Computed values

titanium beryllium silicide Ti4BeSi3 (#140)
functional: r²SCAN
magnetic moment per formula unit: 0.00 μB